Computed values

r²SCAN run on YZn4Ge2 (space group Pbam) finished: total magnetic moment per atom = 0.0 μB per atom